First-principles data

According to r2SCAN meta-GGA, Sr3B2S6 [C2/c] has a V_zz(B) of 2.57 ×10²¹ V/m², a η_Q(B) of 0.05, an abs(C_Q) for B of 2.53 MHz and a maximum boron nuclear quadrupole resonance (NQR) frequency of 1.26 MHz.

According to r2SCAN meta-GGA, perovskite gadolinium scandium oxide has an elastic stiffness C44 of 85.9 GPa, an elastic stiffness C55 of 85.4 GPa and an elastic stiffness C66 of 106 GPa.

According to r2SCAN meta-GGA, BaMgSn [P4/nmm] has a nearest-neighbour Mg–Sn distance of 3.01 angstrom and a nearest-neighbour Ba–Sn distance of 3.63 angstrom.

According to HSE06 hybrid DFT, the (100) facet of silver aluminum disulfide [Pna21] (16.4 Å thick film) has an E_vac − E_VBM of 6.63 eV.